When Sr2Ta2O7 in C2/m is calculated with HSE, the mean Sr–neighbor distance (6 nearest neighbors) is 2.496 angstrom.